{"compound": "amorphous Ta2O5", "system": "Ge on Ta's site, mean over sites", "method": "r2SCAN", "remark": "the same calculation in HSE06 failed its lab check; a learned potential made the glass", "E(0/1−) - E_VBM [eV]": 0.45, "E(1−/2−) - E_VBM [eV]": 3.81, "E(2−/3−) - E_VBM [eV]": 2.53, "E(1−/3−) - E_VBM [eV]": 3.17}
{"compound": "Cs2NaErF6 double perovskite", "method": "r2SCAN", "electron density-of-states effective mass [m_0]": 0.46, "effective density of states for electrons at T = 300 K [per cm³]": 7.7e+18, "energy separation to the next conduction band [eV]": 0.95}
{"compound": "orthorhombic Hf3 Ni2 Si3", "space_group": "Cmcm", "method": "r2SCAN", "root-mean-square displacement of silicon atoms along a at 298 K [Å]": 0.062, "rms displacement of Si along the b axis at 298 K [Å]": 0.073, "rms vibrational amplitude of silicon in the c direction at 298 K [Å]": 0.063}
{"compound": "triclinic C6H8B2O4", "space_group": "P-1", "system": "biaxial ε_∥ = +2.4%, (010) plane", "method": "G0W0+BSE", "binding energy E_b of the lowest-energy direct exciton [eV]": 1.533, "E_opt (first bright exciton) [eV]": 4.425, "index of refraction at 589 nm (excitons included)": 1.726}